Computed values

[r2SCAN+U] NbNiO4 (C2/m, no. 12): energy above hull (E_hull) = 105 meV/atom, DOS(EF) = 0.22 per eV per atom, band value of the electronic specific heat coefficient = 3.06 mJ/(mol K²), crystal density = 4.90 g/cc